DFT results

Q: What does r2SCAN+rVV10 give for tetragonal In4SbAsP2 (I-4, #82)?
A: The rigidity modulus is 29 GPa and the modulus of elasticity is 75 GPa.

Task: estimate the r2SCAN+rVV10 result for Li3NpPu2Te6 (C2/m).
Answer: calculated E_g^dir 0.36 eV and calculated fundamental gap including spin–orbit effects 0.28 eV

Task: estimate the r²SCAN result for SrAl2TeO6 (C2/c).
Answer: ω_max 896 1/cm, highest LO phonon frequency at Γ 893 1/cm, average phonon frequency ⟨ω⟩ 397 1/cm, first-moment Debye temperature 762 K, largest gap in the phonon spectrum 109 1/cm and E_ZPE 73.9 meV per atom

Q: What does HSE06 give for N-site O in rhombohedral scandium carbodiimide (R-3c, #167)?
A: The (+/-) defect level above the top of the valence band is 3.30 eV and the (+/-) defect level below the bottom of the conduction band is 1.37 eV.

Q: What does r²SCAN give for Hf4Fe2In5 (P2/m)?
A: The elastic constant C46 is 1.9 GPa.

Task: estimate the HSE06 + spin-orbit coupling result for p-type conduction in monoclinic Li2ZnGeS4 (Pc, #7).
Answer: peak relaxation-time-normalized power factor at room temperature with S at least 100 μV K⁻¹ in absolute value 9.1 ×10¹⁰ W/(m K² s)

Task: estimate the r2SCAN+rVV10 result for triclinic C9H10NO12Pr (P-1, #2).
Answer: electron effective mass m* (in-plane) 4.7 m₀, density of states effective mass for electrons 6.2 m₀, effective density of states for electrons at room temperature 3.9e+20 cm^-3, energy separation to the next conduction band 0.17 eV, effective mass of a hole (m*_h) 12 m₀ and in-plane effective mass of holes 8.4 m₀

Task: estimate the r²SCAN result for Zr3Bi (P4/mmm).
Answer: average QTAIM atomic volume of Zr 20.2 Å^3 and average QTAIM atomic volume of Bi 31.6 Å^3

Q: What does r2SCAN+rVV10 give for monoclinic C8H6O5Pb (P21/c, #14)?
A: The average volume per atom is 10 Å3/atom.

Q: What does r2SCAN+U give for rhombohedral Zn2NiSeO6 (R3, #146)?
A: The bulk modulus B is 152 GPa.

Task: estimate the HSE06 + spin-orbit coupling result for p-type conduction in orthorhombic SrCa2Te3 (Immm, #71).
Answer: maximum S²σ/τ at room temperature 5.3 ×10¹⁰ W/(m K² s), maximum S²σ/τ at 600 K 14 ×10¹⁰ W/(m K² s) and maximum S²σ/τ at 900 K 23 ×10¹⁰ W/(m K² s)

Task: estimate the r2SCAN+rVV10 with HSE06 band edges result for P-3m1 La2O3(0001) on R-3m KHoS2(0001) (remark: 4f levels left out).
Answer: valence band offset of La2O3 with respect to KHoS2 -2.71 eV and conduction band offset of La2O3 with respect to KHoS2 -0.611 eV

Task: estimate the r2SCAN+rVV10 with dielectric-dependent hybrid r2SCAN band edges result for the CdS (110) [F-43m]/InAs (110) [F-43m] interface, coincidence cell 2 (remark: this method missed its lab check).
Answer: valence band offset of CdS with respect to InAs -1.69 eV and conduction band offset of CdS with respect to InAs 0.62 eV

Task: estimate the r²SCAN result for a (10-12)-oriented surface of NiAs-type scandium monotelluride (P63/mmc, #194).
Answer: vacuum work function 3.1 eV

Q: What does r2SCAN with HSE06 band edges give for a F monovacancy in rhombohedral zinc hexafluorotitanate (R-3, #148)?
A: The luminescence band width at room temperature for capture of a hole by the defect with charge 0 is 0.54 eV.

Task: estimate the r²SCAN result for horváthite-(Y) (NaY(CO3)F2).
Answer: √⟨u_a²⟩ of F at 298 K 0.130 Å, root mean square displacement (RMSD) of F along the crystallographic b axis at 298 K 0.090 Å and u_rms,∥c(F, 298 K) 0.100 Å

Task: estimate the PBE0 result for the Zn–Ca complex (Zn_Ga–Ca_Ga) in monoclinic gallium oxide (remark: the host may rearrange around Ca_Ga–Zn_Ga(+1)).
Answer: pairing energy (isolated defects minus complex) for Ca_Ga[0] + Zn_Ga[+] -> (Ca_Ga–Zn_Ga)[+] 0.23 eV

Task: estimate the HSE06 result for Cd3Te2Se (Cc).
Answer: calculated VBM–CBM gap 1.5 eV

Q: What does r2SCAN+rVV10 give for Cs3YU2Te6 (C2/m)?
A: The valence-band effective DOS at room temperature is 6.7e+20 cm^-3, the energy offset ΔE to the next same-spin valence band is 0.00 eV and the separation of the valence-band edges of the two spin channels is 1.43 eV.

Task: estimate the HSEsol result for a (110)-oriented surface of triclinic CsTiSeS2 (P-1, #2) (10.3 Å thick layer).
Answer: calculated minimum direct band gap 1.063 eV

Task: estimate the r2SCAN+U result for orthorhombic Ag2CuF4 (Cmmm, #65).
Answer: J_s 0.13 T

Task: estimate the r2SCAN + spin-orbit coupling result for monoclinic AgGaSeS (Cc, #9).
Answer: Seebeck coefficient at zero doping and 600 K with 1/τ(E) ∝ DOS(E) -987 μV/K and Seebeck coefficient at zero doping and 900 K with 1/τ(E) ∝ DOS(E) -645 μV/K

Task: estimate the r2SCAN+rVV10 result for Cu3Au (111) [Pm-3m] grown on ZrNi3 (0001) [P63/mmc].
Answer: work of separation 3.85 J m-2, minimum atom–atom distance between film and substrate 2.54 Å and interfacial contact potential 0.31 eV

Q: What does r²SCAN give for a (103)-oriented surface of tetragonal YbAu2Si2 (I4/mmm, #139) (Au termination above Si)?
A: The vacuum work function is 4.4 eV.

Q: What does BEEF-vdW give for CrB (Cmcm)?
A: The calculated VBM–CBM gap is 0.0 eV.
In experiments on it, the band gap is 0 eV (orthorhombic, Bf type, metallic, no gap).

Q: What does r2SCAN+rVV10 give for 2H-tungsten ditelluride (P63/mmc, #194)?
A: The W phonon band center is 148 1/cm and the Te phonon band center is 144 1/cm.

Q: What does HSE06 give for O-site C in O66.67Zr33.33 glass (mean of the individual site values) (remark: this method missed its lab check; a learned potential made the glass)?
A: The vertical charge transition level above the VBM, charge +2 to +1 is 4.52 eV, the vertical (Franck–Condon) +2 → +1 transition level below the CBM is 0.64 eV, the vertical charge transition level above the VBM, charge +1 to +2 is 1.66 eV, the vertical (Franck–Condon) +1 → +2 transition level below the CBM is 3.55 eV, the vertical charge transition level above the VBM, charge +1 to 0 is 4.28 eV and the vertical (Franck–Condon) +1 → 0 transition level below the CBM is 0.93 eV.

Task: estimate the vdW-DF2 result for spessartine garnet Mn3Al2Si3O12.
Answer: enthalpy of formation -2.7 eV atom⁻¹
When it is measured, the formation enthalpy is -5686.9 kJ/mol (spessartine, 298 K).

Q: What does r²SCAN give for tetragonal hafnium titanate (I41/a, #88)?
A: The density of states effective mass for electrons is 9.3 m₀, the effective density of states for electrons at room temperature is 7.1e+20 cm^-3, the energy separation to the next conduction band is 0.00 eV, the effective mass of a hole (m*_h) is 2.3 m₀, the hole DOS mass m_dh is 3.4 m₀ and the valence-band effective DOS at room temperature is 1.6e+20 cm^-3.

Task: estimate the r2SCAN+rVV10 result for orthorhombic CsCe2S4 (Pnma, #62).
Answer: electric field gradient V_zz at Cs -6.09 ×10²¹ V/m², η of the EFG at Cs 0.91, magnitude of the Cs quadrupole coupling constant 0.505 MHz and highest NQR transition frequency for Cs 0.099 MHz

Task: estimate the r2SCAN+rVV10 result for trigonal C9H16O (P31, #144).
Answer: valence-band hole effective mass within the ab plane 16 m₀ and m*_h,∥c 28 m₀

Task: estimate the r²SCAN result for Na2AgYF6 (P21/c).
Answer: mean atoms-in-molecules (AIM) charge on Na 0.91 e, mean atoms-in-molecules (AIM) charge on Ag 0.78 e, mean atoms-in-molecules (AIM) charge on Y 2.37 e and mean atoms-in-molecules (AIM) charge on F -0.83 e